At the r²SCAN+rVV10 shifted to the HSE06 gap level, BaAgScSe3 (Cmcm) shows a calculated absorption onset relative to the band gap of 0.31 eV, a photon energy at which the direct absorption coefficient reaches 10 μm⁻¹ of 2.88 eV, an α at 589 nm (direct transitions only) of 1.8 per μm and an ideal solar cell efficiency for a 0.5 μm thick absorber with direct absorption only of 16.5 %.
At the r²SCAN+rVV10 shifted to the HSE06 gap level, H2 I1 Nd1 (R3̄m, rhombohedral) (remark: 4f levels left out) shows a calculated absorption onset relative to the band gap of 0.30 eV, a photon energy at which the direct absorption coefficient reaches 10 μm⁻¹ of 2.66 eV, an α at 589 nm (direct transitions only) of 0.00 per μm and an ideal solar cell efficiency for a 0.5 μm thick absorber with direct absorption only of 8.3 %.
According to r²SCAN+rVV10 shifted to the HSE06 gap, As1 P1 Sr2 Zn1 (P2₁/m, monoclinic) has a calculated absorption onset relative to the band gap of 0.24 eV, a photon energy at which the direct absorption coefficient reaches 10 μm⁻¹ of 2.09 eV, an α at 589 nm (direct transitions only) of 11 per μm and an ideal solar cell efficiency for a 0.5 μm thick absorber with direct absorption only of 27.1 %.
According to r²SCAN+rVV10 shifted to the HSE06 gap, C₁₇H₁₉ClN₂O (P1̄, triclinic) has a calculated absorption onset relative to the band gap of 0.02 eV, a photon energy at which the direct absorption coefficient reaches 10 μm⁻¹ of 2.64 eV, an α at 589 nm (direct transitions only) of 0.00 per μm and an ideal solar cell efficiency for a 0.5 μm thick absorber with direct absorption only of 10.9 %.
According to r²SCAN+U shifted to the HSE06 gap, YNiPuO6 (P-31c) has a calculated absorption onset relative to the band gap of 0.06 eV, a photon energy at which the direct absorption coefficient reaches 10 μm⁻¹ of 2.87 eV, an α at 589 nm (direct transitions only) of 0.00 per μm and an ideal solar cell efficiency for a 0.5 μm thick absorber with direct absorption only of 8.1 %.
At the r²SCAN shifted to the HSE06 gap level, O8 Pu1 Se2 Sr1 (P1̄, triclinic) shows a calculated absorption onset relative to the band gap of 0.09 eV, a photon energy at which the direct absorption coefficient reaches 10 μm⁻¹ of 3.78 eV, an α at 589 nm (direct transitions only) of 0.00 per μm and an ideal solar cell efficiency for a 0.5 μm thick absorber with direct absorption only of 9.1 %.
According to r²SCAN+U shifted to the HSE06 gap, Ga1 In1 Mn1 O4 (Imma, orthorhombic) has a calculated absorption onset relative to the band gap of 1.27 eV, a photon energy at which the direct absorption coefficient reaches 10 μm⁻¹ of 4.10 eV, an α at 589 nm (direct transitions only) of 0.34 per μm and an ideal solar cell efficiency for a 0.5 μm thick absorber with direct absorption only of 9.5 %.
At the r²SCAN shifted to the HSE06 gap level, K2 Pd3 S4 (Fddd, orthorhombic) shows a calculated absorption onset relative to the band gap of 0.10 eV, a photon energy at which the direct absorption coefficient reaches 10 μm⁻¹ of 2.43 eV, an α at 589 nm (direct transitions only) of 0.00 per μm and an ideal solar cell efficiency for a 0.5 μm thick absorber with direct absorption only of 15.5 %.
According to r²SCAN+U shifted to the HSE06 gap, Cs2KWF6 (R-3m) has a calculated absorption onset relative to the band gap of 2.18 eV, a photon energy at which the direct absorption coefficient reaches 10 μm⁻¹ of 8.02 eV, an α at 589 nm (direct transitions only) of 0.00 per μm and an ideal solar cell efficiency for a 0.5 μm thick absorber with direct absorption only of 0.0 %.
According to r²SCAN+rVV10 shifted to the HSE06 gap, C₂₀H₂₄N₂O₆ (P1̄, triclinic) has a calculated absorption onset relative to the band gap of 0.08 eV, a photon energy at which the direct absorption coefficient reaches 10 μm⁻¹ of 2.95 eV, an α at 589 nm (direct transitions only) of 0.00 per μm and an ideal solar cell efficiency for a 0.5 μm thick absorber with direct absorption only of 4.7 %.
According to r²SCAN+rVV10 shifted to the HSE06 gap, Ca1 Cs2 Te4 Th1 (P2/m, monoclinic) has a calculated absorption onset relative to the band gap of 0.64 eV, a photon energy at which the direct absorption coefficient reaches 10 μm⁻¹ of 2.86 eV, an α at 589 nm (direct transitions only) of 0.054 per μm and an ideal solar cell efficiency for a 0.5 μm thick absorber with direct absorption only of 10.0 %.
At the r²SCAN+rVV10 shifted to the HSE06 gap level, Ag1 Br6 Rb1 Tl1 (C2, monoclinic) shows a calculated absorption onset relative to the band gap of 0.14 eV, a photon energy at which the direct absorption coefficient reaches 10 μm⁻¹ of 1.31 eV and an ideal solar cell efficiency for a 0.5 μm thick absorber with direct absorption only of 21.0 %.
According to r²SCAN shifted to the HSE06 gap, K3LiPtO4 (C2/c) has a calculated absorption onset relative to the band gap of 0.00 eV, a photon energy at which the direct absorption coefficient reaches 10 μm⁻¹ of 1.80 eV, an α at 589 nm (direct transitions only) of 0.043 per μm and an ideal solar cell efficiency for a 0.5 μm thick absorber with direct absorption only of 24.2 %.
At the r²SCAN+rVV10 shifted to the HSE06 gap level, Al1 Hg1 In1 Se2 Te2 (P1, triclinic) shows a calculated absorption onset relative to the band gap of 0.14 eV, a photon energy at which the direct absorption coefficient reaches 10 μm⁻¹ of 2.58 eV, an α at 589 nm (direct transitions only) of 3.0 per μm and an ideal solar cell efficiency for a 0.5 μm thick absorber with direct absorption only of 24.9 %.
At the r²SCAN+rVV10 shifted to the HSE06 gap level, K1 Mn1 Pu1 Se3 (Cmcm, orthorhombic) shows a calculated absorption onset relative to the band gap of 0.04 eV, a photon energy at which the direct absorption coefficient reaches 10 μm⁻¹ of 3.28 eV, an α at 589 nm (direct transitions only) of 0.00 per μm and an ideal solar cell efficiency for a 0.5 μm thick absorber with direct absorption only of 9.4 %.
At the r²SCAN shifted to the HSE06 gap+SOC level, Sr3PbH2 (Cmcm) shows a calculated absorption onset relative to the band gap of 0.51 eV, a photon energy at which the direct absorption coefficient reaches 10 μm⁻¹ of 1.20 eV, an α at 589 nm (direct transitions only) of 41 per μm and an ideal solar cell efficiency for a 0.5 μm thick absorber with direct absorption only of 3.6 %.
According to r²SCAN+U shifted to the HSE06 gap, Fe1 Li4 O6 Zr1 (C2, monoclinic) has a calculated absorption onset relative to the band gap of 0.30 eV, a photon energy at which the direct absorption coefficient reaches 10 μm⁻¹ of 1.98 eV and an ideal solar cell efficiency for a 0.5 μm thick absorber with direct absorption only of 11.6 %.
At the r²SCAN+U shifted to the HSE06 gap level, Fe1 O6 W1 Zn2 (P2₁/c, monoclinic) shows a calculated absorption onset relative to the band gap of 0.18 eV, a photon energy at which the direct absorption coefficient reaches 10 μm⁻¹ of 3.59 eV, an α at 589 nm (direct transitions only) of 0.00 per μm and an ideal solar cell efficiency for a 0.5 μm thick absorber with direct absorption only of 15.7 %.
At the r²SCAN+U+rVV10 shifted to the HSE06 gap level, Br5 Ni1 Tl2 (I4mm, tetragonal) shows a calculated absorption onset relative to the band gap of 0.00 eV, a photon energy at which the direct absorption coefficient reaches 10 μm⁻¹ of 0.68 eV, an α at 589 nm (direct transitions only) of 6.1 per μm and an ideal solar cell efficiency for a 0.5 μm thick absorber with direct absorption only of 14.3 %.
According to r²SCAN+U shifted to the HSE06 gap, Cr2 O8 Sr3 Y1 (P1, triclinic) has a calculated absorption onset relative to the band gap of 0.13 eV, a photon energy at which the direct absorption coefficient reaches 10 μm⁻¹ of 2.13 eV and an ideal solar cell efficiency for a 0.5 μm thick absorber with direct absorption only of 14.5 %.
At the r²SCAN shifted to the HSE06 gap+SOC level, ZnBeTe2 (I-42d) shows a calculated absorption onset relative to the band gap of 0.67 eV, a photon energy at which the direct absorption coefficient reaches 10 μm⁻¹ of 3.56 eV, an α at 589 nm (direct transitions only) of 0.00 per μm and an ideal solar cell efficiency for a 0.5 μm thick absorber with direct absorption only of 2.6 %.
At the r²SCAN shifted to the HSE06 gap level, Eu1 Lu1 N7 Si4 (P6₃mc, hexagonal) shows a calculated absorption onset relative to the band gap of 0.13 eV, a photon energy at which the direct absorption coefficient reaches 10 μm⁻¹ of 4.26 eV, an α at 589 nm (direct transitions only) of 0.00 per μm and an ideal solar cell efficiency for a 0.5 μm thick absorber with direct absorption only of 6.3 %.
According to r²SCAN+U shifted to the HSE06 gap, Mn2 O9 Sr3 Ta1 (P3̄m1, trigonal) has a calculated absorption onset relative to the band gap of 0.15 eV, a photon energy at which the direct absorption coefficient reaches 10 μm⁻¹ of 1.93 eV and an ideal solar cell efficiency for a 0.5 μm thick absorber with direct absorption only of 24.0 %.
At the r²SCAN+rVV10 shifted to the HSE06 gap level, Ce1 K2 Pb1 S4 (P2/m, monoclinic) shows a calculated absorption onset relative to the band gap of 0.38 eV and an ideal solar cell efficiency for a 0.5 μm thick absorber with direct absorption only of 20.8 %.
According to r²SCAN+rVV10 shifted to the HSE06 gap, Ga1 Se1 (C2/m, monoclinic) has a calculated absorption onset relative to the band gap of 0.80 eV, a photon energy at which the direct absorption coefficient reaches 10 μm⁻¹ of 3.29 eV, an α at 589 nm (direct transitions only) of 0.00 per μm and an ideal solar cell efficiency for a 0.5 μm thick absorber with direct absorption only of 9.6 %.
At the r²SCAN shifted to the HSE06 gap level, As1 Mn2 P1 Sr1 (I4mm, tetragonal) shows a calculated absorption onset relative to the band gap of 0.22 eV, a photon energy at which the direct absorption coefficient reaches 10 μm⁻¹ of 1.65 eV, an α at 589 nm (direct transitions only) of 19 per μm and an ideal solar cell efficiency for a 0.5 μm thick absorber with direct absorption only of 25.5 %.
According to r²SCAN+rVV10 shifted to the HSE06 gap, Sr2NpS4 (Pbam) has a calculated absorption onset relative to the band gap of 0.15 eV, a photon energy at which the direct absorption coefficient reaches 10 μm⁻¹ of 3.09 eV, an α at 589 nm (direct transitions only) of 0.00 per μm and an ideal solar cell efficiency for a 0.5 μm thick absorber with direct absorption only of 8.9 %.
At the r²SCAN+U shifted to the HSE06 gap level, SrGaMoO5 (C2/c) shows a calculated absorption onset relative to the band gap of 0.17 eV, a photon energy at which the direct absorption coefficient reaches 10 μm⁻¹ of 1.72 eV and an ideal solar cell efficiency for a 0.5 μm thick absorber with direct absorption only of 24.1 %.
According to r²SCAN shifted to the HSE06 gap, Ag2 Al1 Ba1 F8 (P1̄, triclinic) has a calculated absorption onset relative to the band gap of 0.03 eV, a photon energy at which the direct absorption coefficient reaches 10 μm⁻¹ of 0.96 eV, an α at 589 nm (direct transitions only) of 1.9 per μm and an ideal solar cell efficiency for a 0.5 μm thick absorber with direct absorption only of 25.1 %.
According to r²SCAN shifted to the HSE06 gap, Nb3P6TeO24 (R3) has a calculated absorption onset relative to the band gap of 0.01 eV, a photon energy at which the direct absorption coefficient reaches 10 μm⁻¹ of 1.14 eV, an α at 589 nm (direct transitions only) of 0.00 per μm and an ideal solar cell efficiency for a 0.5 μm thick absorber with direct absorption only of 18.9 %.
According to r²SCAN+U shifted to the HSE06 gap, Co6 F11 O1 (Amm2, orthorhombic) has a calculated absorption onset relative to the band gap of 0.25 eV, a photon energy at which the direct absorption coefficient reaches 10 μm⁻¹ of 2.93 eV, an α at 589 nm (direct transitions only) of 0.00 per μm and an ideal solar cell efficiency for a 0.5 μm thick absorber with direct absorption only of 11.0 %.
According to r²SCAN+U+rVV10 shifted to the HSE06 gap, Br8 Cs1 Ge2 V1 (P3̄, trigonal) has a calculated absorption onset relative to the band gap of 0.02 eV, a photon energy at which the direct absorption coefficient reaches 10 μm⁻¹ of 4.20 eV, an α at 589 nm (direct transitions only) of 0.00 per μm and an ideal solar cell efficiency for a 0.5 μm thick absorber with direct absorption only of 14.7 %.